Crystal  Symmetry  Case  Functional  Remark  Result
CoAuS2  P63/mmc  electrons  r2SCAN + spin-orbit coupling  The undoped crystal's own electrons and holes change the coefficient by 10 μV/K or more up to 10¹⁹ per cm³ at 600 K and up to 10²⁰ at 900 K, and the second set's often at heavier doping and lower temperature too. Those values hang on the gap, and on giving electrons and holes the same relaxation time. r2SCAN usually makes a gap too narrow. HSE06 gives these bands a gap of 1.17 eV  peak τ-scaled power factor σS²/τ at room temperature under the constraint abs(S) ≥ 100 μV K⁻¹ 27 ×10¹⁰ W/(m K² s)
Cd3 S2 Te2 Zn1  R3m, #160  -  MACE-MPA-0 (machine-learned potential)  -  GH 15.56 GPa; polycrystalline Young's modulus (Hill) 41.68 GPa; elastic stiffness c11 67.60 GPa; elastic stiffness c12 31.21 GPa; elastic stiffness c13 28.53 GPa; elastic stiffness c33 77.81 GPa
indium gallium phosphide InGa2P3  I-4m2, #119  -2.4% biaxial strain in the (001) plane  PET-OMat-S (machine-learned potential)  -  lowest zone-centre optic mode frequency (negative when imaginary) 70.12 cm⁻¹; orientation-averaged phonon thermal conductivity at room temperature 44.26 W/m-K; κL perpendicular to c at room temperature 49.54 W/m-K; average lattice thermal conductivity of the isotopically pure crystal at room temperature 46.11 W/m-K
F5 K1 Na1 Nb1 O1  P4/nmm, #129  -  r2SCAN  -  number of electrons in occupied 3p states per K atom 6.0; mean energy of the filled potassium 3p states measured from the valence band edge -9.85 eV; number of electrons in occupied 4d states per Nb atom 2.4; mean energy of the filled niobium 4d states measured from the valence band edge -2.77 eV; number of electrons in occupied 2p states per O atom 4.6; mean energy of the filled oxygen 2p states measured from the valence band edge -0.25 eV
intermetallic Y5Sc4In4  I4/m, #87  -  r2SCAN  -  number of interstitial electrons per formula unit 0.67
hafnium zirconium antimonide HfZrSb  I4/mmm, #139  -  r2SCAN  -  formation enthalpy -0.65 eV/atom
chromium sulfide CrS  C2/c, #15  -  PBEsol  in its own antiferromagnetic order  net magnetization 0.00 μB per atom
LiPuSnCl6  P-31c  -  r2SCAN+rVV10 shifted to the HSE06 gap  -  refractive index in the long-wavelength limit 1.85; high-frequency dielectric constant 3.41; refractive index at a wavelength of 589 nm 1.88; long-wavelength refractive-index anisotropy 0.022; birefringence at 589 nm 0.022; Abbe number Vd 31